Calculated properties

| formula | space group | theory | relaxation strain of the exfoliated layer [%] | bulk layer spacing d [angstrom] | shortest interatomic distance between layers [angstrom] |
|---|---|---|---|---|---|
| CoRuS2 | P-4m2, No. 115 | r²SCAN+rVV10 | -0.2 | 4.96 | 3.56 |